Simulation summary

| Compound | Theory | Cell volume V [Å³] | Number of formula units Z |
|---|---|---|---|
| D024 Pt3Ti | DFT (r2SCAN) | 241.9 | 4 |